DFT results

Rb₃CeNd₂Se₆ (C2/m); r²SCAN+rVV10; net magnetic moment excluding Nd 4f moments: 1 μB per formula unit; μ0M excluding Nd 4f moments: 0.030 T